As2PuTc4 (space group Cmmm, #65) was studied in r2SCAN, where its net spin moment equals 0.00 μB/atom. Within r2SCAN, the (111) surface of half-Heusler BiCuMg (Bi termination above Cu) is found to have a work function φ of 4.84 eV. Within r2SCAN, In5MgZr2 (space group Pbam, #55) (remark: metallic, and in good metals electrons carry most of the heat) is found to have a B/G of 2.04, a longitudinal wave velocity of 4.26 km/s, a vt of 2.32 km/s, an average speed of sound of 2.59 km/s, a characteristic Debye temperature Θ of 276 K and a minimum lattice thermal conductivity κ_min of 0.63 W/m-K. Within r2SCAN, As6Ca3Hf2Y (space group C2/m, #12) is found to have a minimum Hf–As interatomic distance of 2.74 Å, a minimum Y–As interatomic distance of 2.86 Å and a minimum Ca–As interatomic distance of 2.90 Å. Within r2SCAN with HSE06 band edges, a Hf antisite on the Sr site in Hf3O8Sr2 (space group C2/m, #12) (remark: further charges may be stable) is found to have a (+2/+1) defect level above the top of the valence band of 4.87 eV, a (+2/+1) defect level below the bottom of the conduction band of 1.08 eV, a (-1/-2) defect level above the top of the valence band of 5.61 eV and a (-2/-3) defect level above the top of the valence band of 5.87 eV. Within r2SCAN, CuS8Ti4 (space group F-43m, #216) is found to have a bulk modulus B0 of 75 GPa. RuTe2 (space group C2/m) was studied in r2SCAN+rVV10, where its minimum Ru–Te interatomic distance equals 2.55 Å. BrRhSe (space group P2_1/m, #11) was studied in r2SCAN+rVV10, where its minimum Rh–Se interatomic distance equals 2.42 Å and its minimum Rh–Br interatomic distance equals 2.62 Å. NiTaTe5 (space group Cmcm, #63) was studied in r2SCAN with spin–orbit coupling (remark: The undoped crystal's own electrons and holes change the coefficient by 10 μV/K or more up to 10²¹ per cm³ at 300 K, up to 10²¹ at 600 K and up to 10²¹ at 900 K, and the second set's often at heavier doping and lower temperature too. Those values, of which some even have their sign reversed, hang on the overlap, and on giving electrons and holes the same relaxation time. r2SCAN can close a real gap. HSE06 gives these bands no gap), where its thermoelectric power of the undoped crystal at 300 K equals -1 μV/K, its thermoelectric power of the undoped crystal at 600 K equals -2 μV/K and its thermoelectric power of the undoped crystal at 900 K equals -4 μV/K. Within r2SCAN+rVV10 with dielectric-dependent hybrid r2SCAN band edges, the CdZnTe2(112) (P-4m2) [zincblende (110)]/ZnSnSb2(110) (I-42d) heterojunction, fit 2 (remark: not checked against measurements) is found to have a VBO (CdZnTe2 − ZnSnSb2) of -0.87 eV and a CBO (CdZnTe2 − ZnSnSb2) of 0.61 eV. YAlWO6 (space group P-31c) was studied in r2SCAN, where its minimum Al–O interatomic distance equals 1.90 Å, its minimum W–O interatomic distance equals 1.92 Å and its minimum Y–O interatomic distance equals 2.30 Å. O vacancy in Sm2CoScO6 (space group P21/c) (site 4e at 0.33 0.03 0.24) was studied in r2SCAN with HSE06 band edges (remark: further charges may be stable; 4f levels left out), where its (+1/0) defect level above the top of the valence band equals 2.82 eV and its (+1/0) defect level below the bottom of the conduction band equals 1.48 eV. Within r2SCAN with spin–orbit coupling, C20H10O4 (space group P-1) is found to have a r2SCAN-calculated gap including spin-orbit effects of 1.91 eV. Within r2SCAN with spin–orbit coupling, holes in argyrodite ClLi6O5P (remark: The holes are so heavy that they may hop rather than move in bands, which the calculation assumes) is found to have a Seebeck coefficient S at T = 300 K and doping concentration 1e+18 cm⁻³ of 872 μV/K, a Seebeck coefficient S at T = 300 K and doping concentration 1e+19 cm⁻³ of 674 μV/K, a Seebeck coefficient S at T = 300 K and doping concentration 1e+20 cm⁻³ of 476 μV/K and a Seebeck coefficient S at T = 300 K and doping concentration 1e+21 cm⁻³ of 280 μV/K. Within PBEsol, GdNiIn (space group P-62m) is found to have an electronic mean free path λ at T = 300 K weighted by contribution to the current of 4.0 nm and a current spin polarization (majority spin positive) of -4 %. Within r2SCAN, GePt2Sr (space group Pnma, #62) is found to have an EFG Vzz (Sr) of 3.78 ×10²¹ V/m², an EFG asymmetry parameter η at the Sr site of 0.84, a magnitude of e²qQ/h at the Sr site of 27.8 MHz, a frequency of the uppermost Sr NQR line of 4.37 MHz and an EFG Vzz (Ge) of 6.55 ×10²¹ V/m². Within r2SCAN+rVV10 with HSE06 band edges, the HfO2(10-1) (P2_1/c)/Sr3SiO5(100) (P4/ncc) heterojunction, fit 2 is found to have a VBO (HfO2 − Sr3SiO5) of -1.10 eV and a CBO (HfO2 − Sr3SiO5) of -1.05 eV. Within r2SCAN, InNi2Np2 (space group P4/mbm, #127) is found to have a cell volume per atom of 19.9 Å³ per atom. Within r2SCAN, La2Pd3Zn6 (space group P-62m, #189) is found to have a DOS(EF) of 0.51 per eV per atom. Cs2O8V3 (space group P4bm, #100) was studied in r2SCAN+U, where its pressure coefficient of the band gap dE_g/dP equals -28.7 meV/GPa, its calculated bandgap volume deformation potential αV equals 1.03 eV, its calculated dE_g^dir/d ln V equals 1.04 eV, its d(log moment)/d(log volume) equals 0.09 and its inverse volume compressibility equals 35.9 GPa. Ti2VAl (space group Fm-3m) was studied in r2SCAN with spin–orbit coupling, where its m_orb(Ti) for M ∥ a equals -0.003 Bohr magnetons and its m_orb(V) for M ∥ a equals -0.021 Bohr magnetons. GeK2PbSe4Sn (space group Cm, #8) was studied in PET-MAD-S 1.6 (machine-learned potential), where its cell volume per atom equals 29.8 Å³ per atom. Within r2SCAN, from the optical spectrum, Cu2InSc2 (space group P4/mbm, #127) is found to have a ħω_p (Drude) of 4.10 eV. AlAuC2V4 (space group P-6m2, #187) was studied in PET-MAD-S 1.6 (machine-learned potential), where its lowest q = 0 optical phonon frequency ν_opt (minus sign if imaginary) equals 81.09 cm⁻¹.